Calculated properties

According to rVV10, CuAgTe4O10 in P-1 has a unit cell volume of 242.1 Å³ and a number of formula units Z of 1.

At the HSE06 level, Ti2RhPtCu2Al2 in P-4m2 shows a unit cell volume (8 atoms) of 112.4 Å³ and a volume per atom of 14.05 Å³.

At the r2SCAN level, Nb2CuAl in Pmmm shows a cell volume V (4 atoms) of 63.00 Å³.

According to r2SCAN, CdSbAsO5 in P-1 has a unit-cell volume (Z = 2) of 228.4 Å³ and a volume per atom of 14.27 Å³.

At the MACE-MPA-0 (machine-learned potential) level, WPd3Cu2 in P4/mmm shows a unit cell volume of 85.88 Å³, a number of formula units Z of 1 and a volume per atom of 14.31 Å³.

According to PET-MAD-S 1.6 (machine-learned potential), Be2Zn2S3Se in P3m1 has a unit cell volume (8 atoms) of 141.8 Å³ and a volume per atom of 17.72 Å³.

According to r2SCAN, Sr2PN in Cm has a unit cell volume (Z = 4) of 428.4 Å³.

According to PBEsol, AgMgRhH6 in F-43m has a unit cell volume of 297.9 Å³, a number of formula units Z of 4 and a volume per atom of 8.276 Å³.

According to r2SCAN, Mg2SnZn2O5 in R3m has a unit cell volume (hexagonal axes, Z = 3) of 384.4 Å³.

At the PBE+D3 level, zinc-blende AlP shows a unit cell volume of 164.2 Å³ and a number of formula units Z of 4.

At the r²SCAN+U level, Zn4Fe11O20 in I4_1/a shows a unit cell volume of 1513 Å³ and a number of atoms in the cell of 140.

According to BEEF-vdW, ErSi2 in P6/mmm has a unit cell volume of 55.59 Å³ and a number of atoms in the cell of 3.